Calculated properties

crystal & symmetry & functional & result \\
\hline
tetragonal Pt$_{8}$Sn & I4/mmm & DFT (PBEsol) & volume of the conventional unit cell 278.1 Å³; number of atoms in the cell 18 \\
tetragonal CdGa$_{2}$GeAs$_{4}$ & I$\bar{4}$2m & PET-OMat-S+D3(BJ) (machine-learned potential) & unit cell volume (Z = 2) 386.0 Å³ \\